DFT results

r2SCAN+rVV10 predicts that amorphous Al47Si35Ti11Ba7 oxide (remark: a learned potential made the glass) has a ρ of 3.05 g/cm³.
MACE-MPA-0 (machine-learned potential) predicts that cadmium zinc oxide (Cd2ZnO3) (Imm2) has a formation energy of -1.27 eV/atom.